First-principles data

Compound & Symmetry & Case & Theory & Remark & Result & measured \\
\hline
monoclinic K6Ti2OS6 & P21/c & - & r²SCAN+rVV10 shifted to the HSE06 gap & - & photon energy at which the direct absorption coefficient reaches 1 μm⁻¹ 3.71 eV; calculated absorption onset energy minus bandgap 0.06 eV; photon energy at which the direct absorption coefficient reaches 10 μm⁻¹ 3.89 eV; α_dir(589 nm) 0.00 per μm; ideal solar cell efficiency η (thickness L = 0.5 μm, direct absorption) 0.6 % & - \\
film of MgSb2O6(001) on monoclinic BiVO4(11-1) & - & - & r²SCAN+rVV10 & - & separation work 1.02 J/m²; smallest cross-interface atomic separation 1.99 Å; potential step due to the interface dipole 1.46 eV & - \\
monoclinic K4ZnSeS2(112) surface & P21 & - & r2SCAN & - & surface formation energy 0.25 J/m² & - \\
trigonal Co8NiPd & P3m1 & - & PET-OMat-S (machine-learned potential) & - & volume 11.4 Å³ per atom & - \\
a-Hf0.77Ti0.23O2 & - & - & r²SCAN+rVV10 & a learned potential made the glass; this method failed its lab check; its conductivities tend to be low & vibrational thermal conductivity at 100 K in the Allen–Feldman model 0.404 W/mK; vibrational thermal conductivity at 150 K in the Allen–Feldman model 0.573 W/mK; vibrational thermal conductivity at 200 K in the Allen–Feldman model 0.706 W/mK; vibrational thermal conductivity at 250 K in the Allen–Feldman model 0.803 W/mK; vibrational thermal conductivity at 400 K in the Allen–Feldman model 0.963 W/mK; vibrational thermal conductivity at 500 K in the Allen–Feldman model 1.01 W/mK & - \\
monoclinic CH3KO4S & P21/c & - & r²SCAN+rVV10 & - & E above hull 143 meV per atom; E_coh 4.19 eV per atom; crystal density 2.21 g/cm³ & - \\
rhombohedral K4Ac3PuTe8 & R-3m & - & r²SCAN+rVV10 & - & principal component of the electric field gradient at the actinium site 5.63 ×10²¹ V/m²; electric field gradient asymmetry η at the actinium nucleus 0.42 & - \\
orthorhombic Sr2Au4In5 & Immm & - & r2SCAN & - & imaginary part of the interband dielectric function at 3 eV 7.1; imaginary part of the interband dielectric function at 5 eV 4.0 & - \\
monoclinic NaSr2AcTe4 & P2/m & - & r2SCAN & - & harmonic average of the effective mass of holes over crystal directions 0.543 mₑ & - \\
tetragonal BaAg2O2 & I41/amd & europium substituting for silver, in equilibrium with the phases into which the crystal would decompose & r²SCAN with HSE06 band edges & further charges may be stable & formation energy at the VBM for charge state +2 0.30 eV; formation energy at the VBM for charge state +1 1.67 eV; formation energy at the VBM for charge state 0 4.59 eV & - \\
Tl2HgSnBr4 & C2/m & - & r²SCAN+rVV10 & - & principal component of the electric field gradient at the thallium site 3.59 ×10²¹ V/m²; principal component of the electric field gradient at the tin site -3.25 ×10²¹ V/m²; electric field gradient asymmetry η at the tin nucleus 0.94 & - \\
rhombohedral MoO3 & R3c & - & r²SCAN shifted to the HSE06 gap & - & long-wavelength limit of the optical refractive index n_∞ 2.34; ε_inf 5.49; n(589 nm) 2.46; zero-frequency electronic birefringence Δn(0) 0.310; birefringence Δn at 589 nm 0.356; constringence 16 & MoO3 (Pnma): refractive index = 2.3, electronic permittivity = 5.31 \\
tetragonal Zn3BeS4 & I-42m & zinc-on-sulfur antisite defect & r²SCAN with HSE06 band edges & - & number of unpaired electrons in the +2 charge state 0.00; number of unpaired electrons in the +1 charge state 1; number of unpaired electrons in the 0 charge state 0.00; number of unpaired electrons in the -1 charge state 1; number of unpaired electrons in the -2 charge state 0.00 & - \\
C6H8N2O2 & P21/c & at 0.5 GPa & HSE12s & - & calculated minimum direct energy gap 3.339 eV & - \\
rhombohedral RuCo3Ni3 & R3m & +2.25% biaxial strain in the (0001) plane & r²SCAN+rVV10 & doubtful: the average over energy may be far from the value at the Fermi level itself, and can even change the other way & N(E) within ~0.2 eV of E_F 1.135 states/eV per atom & - \\
rhombohedral Fe3GaN & R-3m & - & r2SCAN & - & heat of formation -0.09 eV per atom & - \\
orthorhombic BaSrY4O8 & Pmc21 & - & DD-RSH-CAM with spin-orbit coupling & - & calculated bandgap energy 6.34 eV & - \\
rhombohedral GeSb2Te4 & R3m & - & r²SCAN+rVV10 & - & n-type DOS effective mass 2.3 mₑ; 300 K effective density of conduction-band states N_C 8.9e+19 cm^-3; energy separation between the two lowest conduction bands 0.00 eV; m_h* 0.24 mₑ; hole DOS mass m_dh 0.52 mₑ; effective density of states in the valence band at 300 K 9.5e+18 cm^-3 & - \\
orthorhombic La2CuGaSe5 & Cmc21 & zirconium substituting for lanthanum, site 4a at 0 0.12 0, in the growth that favours it most & r²SCAN+rVV10 with HSE06 band edges & further charges may be stable & formation energy at the VBM for charge state +1 0.61 eV; formation energy at the VBM for charge state 0 1.89 eV; formation energy at the VBM for charge state -1 3.99 eV & - \\
monoclinic C8H7NO3 & Pc & - & r²SCAN+rVV10 & - & electron effective mass m_e* at 24° from a 2.4 mₑ; m_e*[010] 2.4 mₑ; electron effective mass m_e* at 11° to [10−1] 29 mₑ & - \\
tetragonal Sr3GeO5 & P4/ncc & lithium substituting for strontium, site 8f at 0.06 0.94 0.25 & DD-RSH-CAM & further charges may be stable & charge-state transition level (1-/0) referenced to the VBM 2.36 eV; charge-state transition level (1-/0) under the CBM 3.95 eV & - \\
a-In0.93Zn0.07O1.465 & - & - & r²SCAN with HSE06's shift & a learned potential made the glass & n at 633 nm 2.160 & - \\
HfNbSi2SbS & P4/nmm & - & r2SCAN & - & shear modulus μ 102 GPa; modulus of elasticity 247 GPa & - \\
C5H4N2O3Se2 & P-1 & at 2 GPa & r²SCAN+D4 & - & harmonic average of the effective mass of holes over crystal directions 1.925 mₑ & - \\